First-principles data

r2SCAN+rVV10 predicts that TmLuO$_{4}$ [P2/m] has a density of 9.33 g/cm³ and an energy above competing phases of 1 meV/atom.